Task: estimate the LDA result for Cs2CdSeSO6 (R3m).
Answer: unit cell volume (hexagonal axes) 569.5 Å³, number of atoms in the cell 33 and volume per atom 17.26 Å³

Task: estimate the Tersoff (force field) result for SiC7 (P-43m).
Answer: unit cell volume 53.87 Å³, number of formula units Z 1 and volume per atom 6.734 Å³

Task: estimate the PET-MAD-S 1.6 (machine-learned potential) result for fluorite SiO2.
Answer: unit cell volume (Z = 4) 93.13 Å³ and volume per atom 7.761 Å³

Task: estimate the PET-OMAD-S+D3(BJ) (machine-learned potential) result for the bismuth sulfide Bi2S3 (R-3m).
Answer: unit cell volume (hexagonal axes) 361.2 Å³, number of atoms in the cell 15 and volume per atom 24.08 Å³

Q: What does LAK give for SnGeTiO6 (P312)?
A: The unit cell volume is 96.21 Å³, the number of atoms in the cell is 9 and the volume per atom is 10.69 Å³.

Task: estimate the r2SCAN result for MnAs2O4 (P42/mbc).
Answer: unit cell volume (Z = 4) 421.4 Å³

Q: What does HSE06 give for the calcium mercury oxide CaHgO2 (C2/m)?
A: The unit cell volume is 139.7 Å³, the number of formula units Z is 2 and the volume per atom is 17.47 Å³.

Task: estimate the SevenNet-0+D3(BJ) (machine-learned potential) result for CaS2C2O6Br6 (R-3).
Answer: unit cell volume (hexagonal axes) 1033 Å³, number of formula units Z 3 and volume per atom 20.26 Å³

Q: What does r2SCAN give for the yttrium titanium nitride YTi4N6 (Cmcm)?
A: The unit cell volume (Z = 4) is 462.0 Å³.

Q: What does PBEsol give for the Rh-Ni-Sn compound RhNi2Sn (P4/mmm)?
A: The unit cell volume is 53.40 Å³ and the number of formula units Z is 1.

Task: estimate the r2SCAN result for the platinum sulfide PtS (P42/m).
Answer: unit cell volume 275.2 Å³ and number of formula units Z 8

Task: estimate the BEEF-vdW result for B3N2As (P3m1).
Answer: unit cell volume (Z = 1) 50.74 Å³ and volume per atom 8.457 Å³